Calculated properties

* Sr$_{2}$CuZn [R3m]: HSE conventional cell volume (hexagonal axes) 408.0 Å³, number of formula units Z 3
* Rb$_{2}$NaCeAt$_{6}$ [Fm-3m]: r2SCAN+rVV10 conventional cell volume (40 atoms) 1995 Å³, volume per atom 49.88 Å³
* Pr$_{7}$Ni$_{3}$ [P6$_{3}$mc]: r²SCAN cell volume (20 atoms) 554.6 Å³, volume per atom 27.73 Å³
* GePb$_{3}$C$_{3}$Sn [Pmm2]: r²SCAN unit cell volume (8 atoms) 165.8 Å³, volume per atom 20.72 Å³
* IrNi$_{3}$GeSi$_{3}$ [Pm]: optB88-vdW unit cell volume 108.2 Å³, number of formula units Z 1
* Au$_{2}$CdSiS$_{3}$Te [Cm]: r2SCAN+SOC cell volume V 384.1 Å³, number of formula units Z 2, volume per atom 24.01 Å³
* WC-type CrC: rSCAN cell volume (Z = 1) 16.32 Å³
* RbHSO3 [R3m]: rev-vdW-DF2 volume of the unit cell (hexagonal axes) 269.8 Å³, number of atoms in the cell 18, volume per atom 14.99 Å³
* Hf$_{3}$Zr$_{3}$PtCu [R3]: optPBE-vdW volume of the unit cell (hexagonal axes) 482.3 Å³, number of formula units Z 3, volume per atom 20.10 Å³
* LaGa$_{2}$ [Imma]: r²SCAN unit cell volume (Z = 4) 275.0 Å³
* RbLiPuCl$_{5}$ [C2/c]: r2SCAN+U unit cell volume 1019 Å³, number of atoms in the cell 32
* LuBi(BO$_{3}$)$_{2}$ [P2$_{1}$]: r²SCAN unit-cell volume 231.6 Å³, number of formula units Z 2
* ordered Y$_{2}$Se$_{0.5}$Te$_{2.5}$ [C2/m]: r²SCAN unit-cell volume (20 atoms) 682.7 Å³
* InGa$_{3}$AlSbAs$_{4}$ [Cm]: GGA-PBEsol unit cell volume (20 atoms) 499.6 Å³
* Pt$_{10}$NiPd [C2/m]: CHGNet 0.3.0 (machine-learned potential) (remark: doubtful: it relaxed to a cell whose proportions differ from the given one's by over 8%) cell volume V 372.7 Å³, number of formula units Z 2
* LuSmTe$_{2}$ [R-3m]: PET-OMat-S (machine-learned potential) unit cell volume (hexagonal axes, Z = 3) 350.9 Å³, volume per atom 29.24 Å³
* orthorhombic KMgCl$_{3}$: r²SCAN unit-cell volume 481.4 Å³, number of atoms in the cell 20
* TlICl [I4/mmm]: r2SCAN+rVV10 volume of the conventional unit cell 428.3 Å³, number of atoms in the cell 12
* Si$_{4}$H$_{9}$Cl$_{5}$ [P1]: r2SCAN+D4 unit cell volume (Z = 1) 331.0 Å³
* sigma-phase Ta$_{2}$Al: r²SCAN conventional cell volume 509.7 Å³, number of atoms in the cell 30
* Cd$_{4}$SSe$_{2}$Te [I-42m]: GGA-PBEsol unit-cell volume 457.3 Å³, number of formula units Z 2
* CaNiSn [I41md]: r²SCAN cell volume V 280.8 Å³, number of atoms in the cell 12
* KNaAuAsO4 [I-4]: LDA cell volume V 228.8 Å³, number of atoms in the cell 16, volume per atom 14.30 Å³
* MgCd$_{2}$HgSe$_{4}$ [I-42m]: HSE cell volume V (16 atoms) 454.6 Å³